{"formula": "57R-silicon carbide", "xc": "r2SCAN meta-GGA", "low-frequency dielectric constant": 10, "measured": "SiC (α, wurtzite type, P63mc): static permittivity = 10.2"}